Zr4CoGe3 (space group Pm)
functional: r²SCAN
elastic constant (C44): 113 GPa
elastic constant (C55): 76.8 GPa
elastic constant (C66): 63.2 GPa
elastic constant (C15): -5.9 GPa
elastic constant (C25): 7.9 GPa
elastic constant (C35): 6.5 GPa

Gd2AlGe6 (space group C2/m)
functional: r²SCAN
elastic constant (C46): 0.8 GPa

Nb2Sb2S7 (space group Imm2)
functional: r2SCAN+rVV10
elastic constant (C11): 115 GPa
elastic constant (C12): 24.6 GPa
elastic constant (C13): 15.9 GPa
elastic constant (C22): 97.0 GPa
elastic constant (C23): 9.0 GPa
elastic constant (C33): 14.3 GPa

NaSCN·2H2O (space group P-1)
functional: r2SCAN+rVV10
elastic constant (C11): 29.3 GPa
elastic constant (C12): 12.3 GPa
elastic constant (C13): 12.0 GPa
elastic constant (C22): 28.9 GPa
elastic constant (C23): 14.3 GPa
elastic constant (C33): 34.4 GPa

LaYBiAs (space group R3m)
functional: r2SCAN+rVV10
elastic constant (C11): 113 GPa
elastic constant (C12): 34.6 GPa
elastic constant (C13): 48.4 GPa
elastic constant (C33): 104 GPa
elastic constant (C44): 54.9 GPa
elastic constant (C14): 18.4 GPa

KFe3(SO4)2(OH)6 (space group R-3m)
functional: r2SCAN+U
elastic constant (C11): 143 GPa
elastic constant (C12): 40.5 GPa
elastic constant (C13): 24.6 GPa
elastic constant (C33): 62.3 GPa
elastic constant (C44): 34.4 GPa
elastic constant (C14): 0.3 GPa

Ba2AgGaN (space group P2_1/m)
functional: r2SCAN+rVV10
elastic constant (C44): 16.1 GPa
elastic constant (C55): 16.5 GPa
elastic constant (C66): 12.2 GPa
elastic constant (C15): -1.4 GPa
elastic constant (C25): -3.3 GPa
elastic constant (C35): 5.7 GPa

YBi3O6 (space group R-3)
functional: r²SCAN
elastic constant (C11): 94.0 GPa
elastic constant (C12): 19.2 GPa
elastic constant (C13): 39.8 GPa
elastic constant (C33): 102 GPa
elastic constant (C44): 33.0 GPa
elastic constant (C14): 0.2 GPa

C18H18Cl2N2O2 (space group P-1)
functional: r2SCAN+rVV10
elastic constant (C11): 13.7 GPa
elastic constant (C12): 12.0 GPa
elastic constant (C13): 11.3 GPa
elastic constant (C22): 22.2 GPa
elastic constant (C23): 4.1 GPa
elastic constant (C33): 20.8 GPa

Bi3B6O14 (space group P1)
functional: r²SCAN
elastic constant (C24): -18.8 GPa
elastic constant (C25): -7.1 GPa
elastic constant (C26): -15.8 GPa
elastic constant (C34): 12.8 GPa
elastic constant (C35): -10.4 GPa
elastic constant (C36): -4.7 GPa

Ca2Au6Ga (space group P-3m1)
functional: r²SCAN
elastic constant (C11): 105 GPa
elastic constant (C12): 81.9 GPa
elastic constant (C13): 90.4 GPa
elastic constant (C33): 111 GPa
elastic constant (C44): 18.5 GPa
elastic constant (C14): 8.2 GPa

Gd4RhCd (space group F-43m)
functional: r²SCAN
elastic constant (C11): 94.1 GPa
elastic constant (C12): 39.9 GPa
elastic constant (C44): 27.8 GPa

TiGa2 (space group I41/amd)
functional: r²SCAN
elastic constant (C11): 216 GPa
elastic constant (C12): 74.7 GPa
elastic constant (C13): 66.1 GPa
elastic constant (C33): 211 GPa
elastic constant (C44): 75.2 GPa
elastic constant (C66): 87.9 GPa

PdSnP (space group P2_1/c)
functional: r²SCAN
elastic constant (C46): -1.3 GPa

YCrTiO6 (space group Cc)
functional: r2SCAN+U
elastic constant (C46): 33.1 GPa

Tl2Fe3S4 (space group Ibam)
functional: r²SCAN
elastic constant (C11): 67.3 GPa
elastic constant (C12): 31.9 GPa
elastic constant (C13): 27.9 GPa
elastic constant (C22): 62.7 GPa
elastic constant (C23): 32.1 GPa
elastic constant (C33): 62.7 GPa